DFT results

According to LDA, B2 CsI has a unit cell volume of 85.78 Å³ and a number of formula units Z of 1.
At the MACE-MPA-0 (machine-learned potential) level, Ge3 O8 Sn2 in C2/m shows a unit cell volume (26 atoms) of 394.9 Å³.